First-principles data

compound  symmetry  case  theory  result
TaMnRh$_{2}$  I4/mmm, #139  -  r²SCAN  net magnetization 0.00 μB per atom
Sr$_{2}$Ru$_{7}$O$_{18}$  P$\bar{1}$, #2  99Ru Mössbauer spectroscopy  r²SCAN  site-averaged isomer shift δ$_{IS}$ (rel. to Ru metal) -0.08 mm/s
apatite-type Ba$_{5}$Os$_{3}$O$_{15}$Cl  -  -  r2SCAN and HSE06  stiffness matrix element C$_{11}$ 93.0 GPa; stiffness matrix element C$_{12}$ 39.9 GPa; stiffness matrix element C$_{13}$ 37.6 GPa; stiffness matrix element C$_{33}$ 86.5 GPa; stiffness matrix element C$_{44}$ 21.4 GPa
Y$_{2}$ZrZn$_{3}$  C2/m, #12  -  LDA  density of states N(E) averaged over approximately E$_{F}$ ± 0.4 eV 0.939 states/eV per atom
CdSiSb$_{2}$  I$\bar{4}$2d, #122  -  PET-OMat-S (machine-learned potential)  softest optical mode frequency at q = 0 (negative if unstable) 26.10 cm⁻¹; average lattice thermal conductivity at 300 K 3.629 W/mK; phonon thermal conductivity perpendicular to the c-axis at 300 K 3.799 W/mK; κ$_{L}$ along the c axis at 300 K 3.290 W/mK; κ$_{l}$,avg (300 K, no isotope scattering) 3.684 W/mK
MnFeAl2  P4/mmm  -1% biaxial strain in the (100) plane  GGA-PBEsol  softest optical mode frequency at q = 0 (negative if unstable) 219.5 cm⁻¹
KTiS2  R3m  -  HSE  computed energy gap 1.68 eV
P63/mmc Ti3AlC2(0001) on Cmcm BaPd(010)  -  -  r2SCAN+rVV10  W$_{sep}$ 1.78 J/m^2; shortest nearest-neighbour distance across the interface 2.46 Å; work function of the film minus that of the substrate 2.66 eV
La$_{5}$PdTe$_{4}$  I4/mmm, #139  -  r2SCAN+rVV10  free-carrier plasma energy without interband screening 2.65 eV; minimum unscreened ħω_p over polarizations 2.46 eV; lowest plasmon excitation energy 11.50 eV; solar absorptance at zero transmittance 59 %; visible light transmittance of a 10 nm film 62 %; width of the hyperbolic frequency range 0.00 eV
Ce2Ir4GeSi3  P-4m2  -  r²SCAN  D(E$_{F}$) 0.65 per eV per atom
Ni$_{4}$Zn$_{2}$GaGe  P4/mmm, #123  -  r²SCAN  theoretical density 8.96 g/cc; energy above the lowest-energy combination of other phases 26 meV per atom; cohesive energy of the solid 3.81 eV/atom; electronic density of states at the Fermi level N(E$_{F}$) 0.49 per eV per atom
Na$_{3}$Sc(BO$_{3}$)$_{2}$  P2$_{1}$/c, #14  temperature: 300 K  r²SCAN  median group velocity of heat-carrying phonons along the direction of highest thermal conductivity 2.6 km/s
Zr$_{7}$In$_{3}$N$_{2}$  Cmmm, #65  -  r²SCAN  unscreened plasma frequency 2.02 eV; RMS Fermi velocity 2.46 ×10⁵ m/s; ρ·λ 32.8 ×10⁻¹⁶ Ω m²; ω$_{p}$,min 1.73 eV; ω$_{p}$,max 2.34 eV; ρλ product along the best axis 26.2 ×10⁻¹⁶ Ω m²
Fe4Rh  I4/m  -  PBEsol+DMFT  largest local d moment surviving at long times in the paramagnet 2.078 μB; maximum instantaneous local moment of a d shell 2.504 μB
Fm-3m NbN(100) on Fm-3m TiC(100)  -  -  r2SCAN+rVV10  W$_{sep}$ 4.05 J/m^2; shortest nearest-neighbour distance across the interface 2.18 Å; work function of the film minus that of the substrate -1.27 eV
BaZn3(CO3)4  R32  -  r²SCAN  energy separation between the two highest valence bands 0.39 eV